Calculated properties

r2SCAN+rVV10 predicts that Li2C6H4O8S2·2H2O in P-1 has an electron mass within layers of 6.2 m_e, an electron density of states mass of 7.5 m_e, an effective density of conduction states at 300 K of 5.1e+20 per cm³, a distance to the next conduction band of 1.07 eV, a hole mass of 9.4 m_e and a hole mass within layers of 6.3 m_e.